Calculated properties

## KYP4O12 (C2/c, monoclinic), 600 K
r²SCAN results
lattice thermal conductivity within one 100 nm grain (a): 1.1 W/(m K)
lattice thermal conductivity within one 100 nm grain (b): 1.0 W/(m K)
lattice thermal conductivity within one 100 nm grain (c): 0.97 W/(m K)

## K2HfH6 (P-62m, hexagonal), Ta incorporated on the Hf sublattice
HSE06 results
transition level above valence band (+1/0): 4.04 eV
transition level below conduction band (+1/0): 0.85 eV
transition level above valence band (0/-1): 4.36 eV
transition level below conduction band (0/-1): 0.52 eV